First-principles data

| crystal | symmetry | theory | result |
|---|---|---|---|
| V2Ni21B6 | Fm-3m | r2SCAN meta-GGA | V 3d PDOS at E_F (states/eV/V atom) 1.52; Ni 3d PDOS at E_F (states/eV/Ni atom) 0.73; B 2p PDOS at E_F (states/eV/B atom) 0.21 |
| Cu3AsSeS3 | Cm | r2SCAN meta-GGA | Cu 3d PDOS at E_F (states/eV/Cu atom) 0.082; As 4s PDOS at E_F (states/eV/As atom) 0.036; As 4p PDOS at E_F (states/eV/As atom) 0.006; Se 4p PDOS at E_F (states/eV/Se atom) 0.10; S 3p PDOS at E_F (states/eV/S atom) 0.089 |
| Ba4Ni3C5 | C2/m | r2SCAN meta-GGA | Ba 5d PDOS at E_F (states/eV/Ba atom) 0.44; Ni 3d PDOS at E_F (states/eV/Ni atom) 0.30; C 2p PDOS at E_F (states/eV/C atom) 0.12 |
| IrGaAl4 | I41/amd | r2SCAN meta-GGA | Ir 5d PDOS at E_F (states/eV/Ir atom) 0.23; Ga 4s PDOS at E_F (states/eV/Ga atom) 0.023; Ga 4p PDOS at E_F (states/eV/Ga atom) 0.36; Al 3p PDOS at E_F (states/eV/Al atom) 0.24 |
| Ti8Pt3Ag | P4/mmm | r2SCAN meta-GGA | Ti 3d PDOS at E_F (states/eV/Ti atom) 0.53; Pt 5d PDOS at E_F (states/eV/Pt atom) 0.23; Ag 4d PDOS at E_F (states/eV/Ag atom) 0.059 |
| MgAg6Al | P-6m2 | r2SCAN meta-GGA | Ag 4d PDOS at E_F (states/eV/Ag atom) 0.043; Al 3p PDOS at E_F (states/eV/Al atom) 0.49 |
| Pd4Cu3Si | I4/mmm | r2SCAN meta-GGA | Pd 4d PDOS at E_F (states/eV/Pd atom) 0.22; Cu 3d PDOS at E_F (states/eV/Cu atom) 0.11; Si 3p PDOS at E_F (states/eV/Si atom) 0.46 |
| CaLaMg2 | P4/mmm | r2SCAN meta-GGA | Ca 3d PDOS at E_F (states/eV/Ca atom) 0.35; La 5d PDOS at E_F (states/eV/La atom) 1.15; La 4f PDOS at E_F (states/eV/La atom) 0.088 |
| La2Zn3Al | Fmmm | r2SCAN meta-GGA | La 5d PDOS at E_F (states/eV/La atom) 1.31; La 4f PDOS at E_F (states/eV/La atom) 0.090; Zn 3d PDOS at E_F (states/eV/Zn atom) 0.013; Al 3p PDOS at E_F (states/eV/Al atom) 0.62 |
| Y8Ru3Pt2 | Cmmm | r2SCAN meta-GGA | Y 4d PDOS at E_F (states/eV/Y atom) 0.54; Ru 4d PDOS at E_F (states/eV/Ru atom) 0.22; Pt 5d PDOS at E_F (states/eV/Pt atom) 0.060 |
| RhTi6S12 | C2/m | r2SCAN meta-GGA | Rh 4d PDOS at E_F (states/eV/Rh atom) 0.57; Ti 3d PDOS at E_F (states/eV/Ti atom) 0.60; S 3p PDOS at E_F (states/eV/S atom) 0.088 |
| YHf3Pd12 | P4/mmm | r2SCAN meta-GGA | Y 4d PDOS at E_F (states/eV/Y atom) 0.10; Hf 5d PDOS at E_F (states/eV/Hf atom) 0.13; Pd 4d PDOS at E_F (states/eV/Pd atom) 0.017 |
| Y4ZrSb5 | I4/mmm | r2SCAN+rVV10 | Y 4d PDOS at E_F (states/eV/Y atom) 0.22; Zr 4d PDOS at E_F (states/eV/Zr atom) 1.00; Sb 5s PDOS at E_F (states/eV/Sb atom) 0.003; Sb 5p PDOS at E_F (states/eV/Sb atom) 0.10 |
| Y3Te2S | I4/mmm | r2SCAN+rVV10 | Y 4d PDOS at E_F (states/eV/Y atom) 0.64; Te 5s PDOS at E_F (states/eV/Te atom) 0.006; Te 5p PDOS at E_F (states/eV/Te atom) 0.076; S 3p PDOS at E_F (states/eV/S atom) 0.044 |
| Y6C3TeS2 | C2/m | r2SCAN meta-GGA | Y 4d PDOS at E_F (states/eV/Y atom) 0.021; C 2p PDOS at E_F (states/eV/C atom) 0.010; Te 5s PDOS at E_F (states/eV/Te atom) 0.00; Te 5p PDOS at E_F (states/eV/Te atom) 0.022; S 3p PDOS at E_F (states/eV/S atom) 0.004 |
| ScMnC2 | P63/mmc | r2SCAN meta-GGA | Sc 3d PDOS at E_F (states/eV/Sc atom) 0.42; Mn 3d PDOS at E_F (states/eV/Mn atom) 0.50; C 2p PDOS at E_F (states/eV/C atom) 0.073 |
| Mg2Pt3Ga | R-3m | r2SCAN meta-GGA | Pt 5d PDOS at E_F (states/eV/Pt atom) 0.16; Ga 4s PDOS at E_F (states/eV/Ga atom) 0.060; Ga 4p PDOS at E_F (states/eV/Ga atom) 0.22 |
| Au8Sb | I4/mmm | r2SCAN meta-GGA | Au 5d PDOS at E_F (states/eV/Au atom) 0.087; Sb 5s PDOS at E_F (states/eV/Sb atom) 0.071; Sb 5p PDOS at E_F (states/eV/Sb atom) 0.54 |
| Sc4MgIn3 | Pmma | r2SCAN meta-GGA | Sc 3d PDOS at E_F (states/eV/Sc atom) 0.75; In 5s PDOS at E_F (states/eV/In atom) 0.009; In 5p PDOS at E_F (states/eV/In atom) 0.17 |
| hexagonal CuS | - | r2SCAN meta-GGA | Cu 3d PDOS at E_F (states/eV/Cu atom) 0.24; S 3p PDOS at E_F (states/eV/S atom) 0.29 |
| SmZn5 | P6/mmm | r2SCAN meta-GGA | Sm 5d PDOS at E_F (states/eV/Sm atom) 0.84; Zn 3d PDOS at E_F (states/eV/Zn atom) 0.007 |
| Sr2Mg2Zn | C2/c | r2SCAN meta-GGA | Sr 4d PDOS at E_F (states/eV/Sr atom) 0.99; Zn 3d PDOS at E_F (states/eV/Zn atom) 0.005 |
| Ca3AgGa3Sn2 | P-62m | r2SCAN meta-GGA | Ca 3d PDOS at E_F (states/eV/Ca atom) 0.17; Ag 4d PDOS at E_F (states/eV/Ag atom) 0.042; Ga 4s PDOS at E_F (states/eV/Ga atom) 0.069; Ga 4p PDOS at E_F (states/eV/Ga atom) 0.20; Sn 5s PDOS at E_F (states/eV/Sn atom) 0.021; Sn 5p PDOS at E_F (states/eV/Sn atom) 0.21 |
| Mg2IrZn6 | P42/mnm | r2SCAN meta-GGA | Ir 5d PDOS at E_F (states/eV/Ir atom) 0.39; Zn 3d PDOS at E_F (states/eV/Zn atom) 0.006 |